First-principles data

1. Al2GeTe (I-42d), temperature: 300, mass of: Al, mass: 9.0: Boltzmann equation in r2SCAN, with Al's mass set to 9 r2SCAN Boltzmann-transport lattice thermal conductivity κ_lat at room temperature, averaged over x, y and z, with the mass of one element artificially changed 29.08 W m⁻¹ K⁻¹, lattice thermal conductivity along the most conductive direction at room temperature (BTE, r2SCAN, atomic mass of one element changed) 30.26 W m⁻¹ K⁻¹, smallest principal component of the lattice thermal conductivity tensor at room temperature from the Boltzmann transport equation with r²SCAN and a modified mass for one element 26.73 W m⁻¹ K⁻¹, ratio of maximum to minimum directional lattice thermal conductivity at room temperature from the Boltzmann transport equation with r2SCAN and an altered atomic mass for one element 1.13, direction-averaged κL at room temperature without isotope scattering (r2SCAN phonon BTE, modified atomic mass for one element) 33.54 W m⁻¹ K⁻¹, mean relative phonon linewidth at room temperature (BTE, r2SCAN, one element's mass changed) 0.48 %